According to r2SCAN+rVV10, a-Te58Ge33As9 (remark: a learned potential made the glass) has a phonon contribution to the entropy at 300 K of 5.52 k_B per atom and a zero-point vibrational energy (ZPVE) of 21.1 meV/atom.
At the r2SCAN+rVV10 level, a-La2O3-TiO2 (molar ratio 66.7:33.3) (remark: a learned potential made the glass) shows a phonon contribution to the entropy at 300 K of 2.99 k_B per atom and a zero-point vibrational energy (ZPVE) of 53.9 meV/atom.
According to r2SCAN+rVV10, amorphous La50Zr50 oxynitride with 25% N (remark: a learned potential made the glass) has a phonon contribution to the entropy at 300 K of 2.77 k_B per atom and a zero-point vibrational energy (ZPVE) of 58.1 meV/atom.
At the r2SCAN+rVV10 level, a-Bi2O3-Nb2O5-Ta2O5-TiO2 (molar ratio 65.4:13.1:8.4:13.1) (remark: a learned potential made the glass) shows a phonon contribution to the entropy at 300 K of 3.15 k_B per atom and a zero-point vibrational energy (ZPVE) of 56.5 meV/atom.
According to r2SCAN+rVV10, a-C0.81H0.19 (ρ = 2.482 g/cm³) (remark: a learned potential made the glass) has a phonon contribution to the entropy at 300 K of 0.516 k_B per atom and a zero-point vibrational energy (ZPVE) of 197 meV/atom.
At the r2SCAN+rVV10 level, a-Si0.65Sr0.2B0.15O0.74N0.66 (remark: a learned potential made the glass) shows a phonon contribution to the entropy at 300 K of 1.76 k_B per atom and a zero-point vibrational energy (ZPVE) of 102 meV/atom.
According to r2SCAN+rVV10, a-Se48As24Ga14Sb14 (remark: a learned potential made the glass) has a phonon contribution to the entropy at 300 K of 4.91 k_B per atom and a zero-point vibrational energy (ZPVE) of 26.0 meV/atom.
At the r2SCAN+rVV10 level, amorphous Si74Y26 oxide (remark: a learned potential made the glass) shows a phonon contribution to the entropy at 300 K of 1.91 k_B per atom and a zero-point vibrational energy (ZPVE) of 94.4 meV/atom.
According to r2SCAN+rVV10, a-Se41Te28Sb19Ge12 (remark: a learned potential made the glass) has a phonon contribution to the entropy at 300 K of 5.47 k_B per atom and a zero-point vibrational energy (ZPVE) of 22.3 meV/atom.
According to r2SCAN+rVV10, a-In2O3-SiO2-ZnO (molar ratio 47.1:29.4:23.5) (remark: a learned potential made the glass) has a phonon contribution to the entropy at 300 K of 2.49 k_B per atom and a zero-point vibrational energy (ZPVE) of 69.9 meV/atom.
At the r2SCAN+rVV10 level, a-Se66Sb24Ge10 (remark: a learned potential made the glass) shows a phonon contribution to the entropy at 300 K of 5.21 k_B per atom and a zero-point vibrational energy (ZPVE) of 24.3 meV/atom.
At the r2SCAN+rVV10 level, a-Si0.79Al0.21O1.22N0.45 (remark: a learned potential made the glass) shows a phonon contribution to the entropy at 300 K of 1.53 k_B per atom and a zero-point vibrational energy (ZPVE) of 104 meV/atom.
At the r2SCAN+rVV10 level, a-ZnO-Ga2O3 (molar ratio 76.5:23.5) (remark: a learned potential made the glass) shows a phonon contribution to the entropy at 300 K of 2.65 k_B per atom and a zero-point vibrational energy (ZPVE) of 63.2 meV/atom.
At the r2SCAN level, amorphous Zr70B30 (remark: a learned potential made the glass) shows a phonon contribution to the entropy at 300 K of 3.52 k_B per atom and a zero-point vibrational energy (ZPVE) of 45.5 meV/atom.
At the r2SCAN level, Fe57B20Hf13W10 amorphous alloy (remark: a learned potential made the glass) shows a phonon contribution to the entropy at 300 K of 3.34 k_B per atom and a zero-point vibrational energy (ZPVE) of 45.5 meV/atom.
According to r2SCAN+rVV10, a-Ge31Te30Si22Se17 (remark: a learned potential made the glass) has a phonon contribution to the entropy at 300 K of 4.56 k_B per atom and a zero-point vibrational energy (ZPVE) of 32.1 meV/atom.